Computed values

ScK2CsI6 (R3, No. 146) / r²SCAN+rVV10 / occupied I 5p band centre relative to the VBM -0.95 eV
Al6PtDy2Si4 (R-3m, No. 166) / r²SCAN / E_form -0.58 eV atom⁻¹
HfMo2O8 (P-3m1) / HSE06 / in-plane ⟨m_h*⟩ (HSE06) 4.43 m_0
Co6UGe6 (P6/mmm, No. 191) / r²SCAN / bare Drude plasma energy 3.01 eV / lowest of the three principal unscreened plasma energies 1.77 eV / lowest plasmon energy 19.26 eV / percentage of solar radiation absorbed by an opaque slab 46 % / daylight transmittance of a 10 nm film 25 % / hyperbolic bandwidth 0.17 eV
Sb4TeSe3I4 (P3m1, No. 156) / r²SCAN+D3(BJ) / effective mass of electrons 1.47 m_0
WRuO4N (Cmmm, No. 65) / r²SCAN+rVV10 / total magnetic moment per atom 0.00 Bohr magnetons per atom
Cu2BaGeS4 (P3121, No. 152), La at the Ba position / r²SCAN with HSE06 band edges / zero-phonon line for hole capture in charge state -1 1.72 eV / relaxation energy for hole capture in charge state -1 0.58 eV / mean phonon energy E_ph for capture of a hole by the -1 charge state 24 meV / lower bound to the Huang-Rhys S factor for hole capture at a centre in charge state -1 24.2 / classical energy barrier for hole capture by multiphonon emission at charge -1 0.56 eV / peak emission energy E_em for hole capture at charge -1 (if radiative) 1.14 eV
Np2K3O7 (P-1, No. 2) / r²SCAN+U / n(O 2p) per atom summed over filled states 4.6 / occupied O 2p band centre relative to the VBM -2.90 eV
Hg2SO4 (P2/c, No. 13) / r²SCAN+rVV10 / elastic constant C11 128 GPa / elastic constant C12 37.9 GPa / elastic constant C13 43.1 GPa / elastic constant C22 49.1 GPa / elastic constant C23 37.7 GPa / elastic constant C33 61.3 GPa
AlGaN2(100) [wurtzite (11-20)] with a MoC(11-20) overlayer / r²SCAN+rVV10 with HSE06 band edges (remark: this method failed a lab check: a barrier's change between two metals on one substrate) / E_c − E_F at the interface 1.04 eV / E_F − E_v at the interface 3.35 eV
GaInPd2 (Fm-3m, No. 225) / rev-vdW-DF2 / V/N 16.6 Å3/atom
interface of Al0.3125Ga0.6875As with GaAs grown on GaAs(110) / HSE06+SOC / barrier height for electrons going from Al0.3125Ga0.6875As to GaAs -0.236 eV / barrier height for holes going from Al0.3125Ga0.6875As to GaAs -0.179 eV / calculated energy gap of Al0.3125Ga0.6875As 1.719 eV / calculated energy gap of GaAs 1.304 eV
WHo6O12 (R-3, No. 148) / r²SCAN / main component V_zz of the EFG tensor at W 16.3 ×10²¹ V/m² / W quadrupolar asymmetry parameter η_Q 0.00
LaMnRuSi2 (I-4m2) / r²SCAN+SOC / magnetocrystalline anisotropy constant 2.25 MJ/m³ / magnetic anisotropy energy (MAE) 1.2 meV per magnetic atom / μ₀H_a 16 T / hardness parameter κ 4.69 / upper limit of the energy product 26 kJ/m³ / spin contribution to the magnetization 0.36 T
CsTlLi2Br4 (I-42m) / PBEsol / V/N 32.5 Å3/atom
NiCrSbO6 (P42nm) / r²SCAN+U / effective mass of electrons 3.30 m_0